According to r2SCAN, La₂AuSn₂ (C2/m, monoclinic) has a total DOS at the Fermi energy calculated with SOC of 0.40 per eV per atom. At the r2SCAN level, Ba₂CaWN₄ (Fddd, orthorhombic) shows a K/G of 2.02, a longitudinal sound velocity v_L of 4.69 km s⁻¹, a transverse sound velocity of 2.56 km s⁻¹, a mean sound velocity v_m of 2.85 km s⁻¹, a θ_Debye of 323 K and an amorphous limit of the lattice thermal conductivity of 0.79 W/(m·K). According to r2SCAN+rVV10, Ba₁₂Rh₅Ag (C2/m, monoclinic) has a magnetic moment of 0.00 μB per atom. According to BEEF-vdW, Ti3InB4 (P-6m2) (species: Al, start: crystal) has an energy liberated by reaction with solid Al of 0.51 eV per Al atom and a first-stage gravimetric Al uptake capacity of 17.9 %.